Simulation summary

* La4P3Se in Cmmm, no. 65: r2SCAN+rVV10 total magnetic moment per formula unit 0.00 μB
* Zn2GeSe4 in I-4, no. 82: r2SCAN+rVV10 total magnetic moment per formula unit 0.00 μB
* VF2 in P4_2/mnm, no. 136: PBE+U (remark: other calculations of this phase find no net moment) total magnetic moment per formula unit 3.0 μB
* NiCr3Ru4(BO3)8 in P-1, no. 2: DFT (r2SCAN) (remark: the magnetic order is undecided) total magnetic moment per formula unit 4.0 μB
* Sn2Te2Se in Pnma, no. 62: HSEsol total magnetic moment per formula unit 0.00 μB
* Hf2FeN in P6_3/mmc, no. 194: TM (remark: another spin order may be lower) total magnetic moment per formula unit 0.92 μB
* CsRbCr2Br6 in P4/mmm: r2SCAN+rVV10 total magnetic moment per formula unit 8.0 μB
* MgMn(CO3)2 in R-3, no. 148: r2SCAN+U total magnetic moment per formula unit 0.00 μB